## IrHf<sub>4</sub>As (No. 124)
r2SCAN results
cell volume: 233.8 Å³
number of atoms in the cell: 12